Computed values

compound & symmetry & theory & result \\
\hline
hexagonal MgTa2C & P63/mmc & MACE-MPA-0 (machine-learned potential) & unit-cell volume (Z = 2) 123.9 Å³ \\
LiPuCl6 & P-31m & r²SCAN+rVV10 & unit-cell volume 214.6 Å³; number of atoms in the cell 8 \\
rhombohedral CuBiSeTe & R3m & PBE+D3(BJ) & unit-cell volume (hexagonal axes, 12 atoms) 368.7 Å³ \\
rhombohedral Li2TaVO6 & R3 & r²SCAN+rVV10 & unit-cell volume (hexagonal axes, Z = 3) 294.6 Å³; volume per atom 9.820 Å³ \\
monoclinic BaCaAu2In2 & C2/m & DFT (PBEsol) & unit-cell volume 317.8 Å³; number of formula units Z 2 \\
cubic LiScAuGa & F-43m & PET-OMat-S (machine-learned potential) & unit-cell volume (16 atoms) 266.0 Å³ \\
β-Ga2O3 & - & SevenNet-l3i5 (machine-learned potential) & unit-cell volume 219.1 Å³; number of atoms in the cell 20 \\
tetragonal InSb & P4/nmm & DFT (PBEsol) & unit-cell volume (4 atoms) 110.1 Å³ \\
hexagonal Ho5Ga3 & P63/mcm & r2SCAN meta-GGA & unit-cell volume 409.6 Å³; number of atoms in the cell 16 \\
trigonal NaPbIrH6 & P3m1 & DFT (PBEsol) & unit-cell volume (Z = 1) 101.7 Å³ \\
monoclinic SnSi3C2Ge2 & Cm & DFT (PBEsol) & unit-cell volume 265.7 Å³; number of formula units Z 2; volume per atom 16.61 Å³ \\
tetragonal BaSr3Pd & I4mm & r²SCAN+SOC & unit-cell volume 478.9 Å³; number of formula units Z 2 \\